Q: What does GFN1-xTB (tight binding) give for B6N5As (space group R32)?
A: The unit cell volume (hexagonal axes, Z = 3) is 343.3 Å³.

Task: estimate the PET-OMat-S (machine-learned potential) result for AgNi2Pd2Sn (space group Imm2).
Answer: unit cell volume (Z = 2) 186.8 Å³ and volume per atom 15.57 Å³

Q: What does HSE give for half-Heusler ThPtSn?
A: The unit cell volume (Z = 4) is 310.7 Å³ and the volume per atom is 25.89 Å³.

Q: What does PBEsol+D3(BJ) give for CH3Cl (space group Cmc21)?
A: The unit cell volume is 205.3 Å³ and the number of formula units Z is 4.

Q: What does r²SCAN+rVV10 give for CuNb<sub>2</sub>O<sub>6</sub> (copper niobate) (space group P4<sub>2</sub>/mnm)?
A: The unit cell volume (18 atoms) is 203.0 Å³ and the volume per atom is 11.28 Å³.

Q: What does HSE06+D3 give for rhombohedral ZnIn2S4 (space group R3m)?
A: The unit cell volume (hexagonal axes, Z = 3) is 479.9 Å³.

Q: What does r²SCAN give for ZnWF<sub>6</sub> (space group P312)?
A: The unit cell volume (8 atoms) is 99.31 Å³.

Q: What does GGA-PBEsol give for Sn<sub>2</sub>Ge<sub>8</sub>SeS<sub>5</sub>Te<sub>4</sub> (space group Amm2)?
A: The unit cell volume is 949.9 Å³ and the number of formula units Z is 2.

Task: estimate the PBE+D3 result for Ba2InSbSe5 (space group Cmc21).
Answer: unit cell volume (Z = 4) 1062 Å³

Task: estimate the r²SCAN result for YPd<sub>2</sub>Tl (space group Fm-3m).
Answer: unit cell volume (16 atoms) 314.2 Å³ and volume per atom 19.64 Å³

Task: estimate the GGA-PBEsol result for NaAuB2Te4 (space group I422).
Answer: unit cell volume 353.5 Å³, number of formula units Z 2 and volume per atom 22.09 Å³

Task: estimate the r²SCAN+U result for beta-nickel oxyhydroxide (space group C2/m).
Answer: unit cell volume (16 atoms) 133.8 Å³ and volume per atom 8.360 Å³

Task: estimate the SevenNet-l3i5 (machine-learned potential) result for ScGaN2 (space group Imma).
Answer: unit cell volume (32 atoms) 344.6 Å³

Task: estimate the r²SCAN result for Sc<sub>3</sub>AgC (space group Pm-3m).
Answer: unit cell volume 91.90 Å³ and number of atoms in the cell 5

Task: estimate the GGA-PBEsol result for HgZnSeTe (space group P2).
Answer: unit cell volume 301.5 Å³, number of atoms in the cell 12 and volume per atom 25.12 Å³

Task: estimate the rev-vdW-DF2 result for KAgS (space group P4/nmm).
Answer: unit cell volume 139.4 Å³ and number of formula units Z 2

Q: What does r²SCAN give for Fe<sub>6</sub>Ga<sub>2</sub>Al (space group C2/m)?
A: The unit cell volume is 225.4 Å³ and the number of atoms in the cell is 18.

Q: What does MACE-MPA-0+D3(BJ) (machine-learned potential) give for Y<sub>2</sub>ScAlN<sub>4</sub> (space group Pmmm)?
A: The unit cell volume is 99.33 Å³ and the number of formula units Z is 1.

Q: What does r²SCAN+rVV10 give for Mo<sub>2</sub>PtSe<sub>6</sub> (space group C2/m)?
A: The unit cell volume (Z = 2) is 394.6 Å³ and the volume per atom is 21.92 Å³.

Task: estimate the r²SCAN+SOC result for Ba4ZnCd (space group Cmmm).
Answer: unit cell volume (12 atoms) 548.7 Å³

Q: What does GGA-PBE give for hexagonal close-packed ruthenium?
A: The unit cell volume is 27.57 Å³, the number of atoms in the cell is 2 and the volume per atom is 13.79 Å³.

Task: estimate the GGA-PBEsol result for InAlPAs (space group Pmm2).
Answer: unit cell volume 96.09 Å³ and number of formula units Z 1

Task: estimate the sX-LDA result for Mo6AlGe (space group Pm-3).
Answer: unit cell volume 118.0 Å³ and number of formula units Z 1

Q: What does GGA-PBE give for LaB<sub>6</sub> (lanthanum hexaboride) (space group Pm-3m)?
A: The unit cell volume (Z = 1) is 71.60 Å³.